Within PET-OMAD-S (machine-learned potential), AlBN2 in R3m is found to have a unit cell volume (hexagonal axes) of 98.45 Å³ and a number of atoms in the cell of 12.
HgZnSSe in Cm was studied in PBEsol, where its unit cell volume (16 atoms) equals 380.4 Å³.
Ti3VPd8 in C2/m was studied in r2SCAN, where its unit cell volume equals 359.0 Å³, its number of atoms in the cell equals 24 and its volume per atom equals 14.96 Å³.
MgCN2 (magnesium carbodiimide) in R-3m was studied in rVV10, where its unit cell volume (hexagonal axes) equals 132.9 Å³ and its number of atoms in the cell equals 12.
GeSb2Se4 in R3m was studied in rev-vdW-DF2, where its unit cell volume (hexagonal axes, Z = 3) equals 546.9 Å³.
Within SevenNet-0 (machine-learned potential), TiN (titanium(III) nitride) in P-62m is found to have a unit cell volume of 63.17 Å³ and a number of formula units Z of 3.
Hf2Si (dihafnium silicide) in I4/mcm was studied in PET-OMat-S (machine-learned potential), where its unit cell volume (12 atoms) equals 224.5 Å³.
Within SevenNet-0+D3(BJ) (machine-learned potential), CdI2-type nickel(IV) oxide is found to have a unit cell volume (Z = 1) of 29.20 Å³.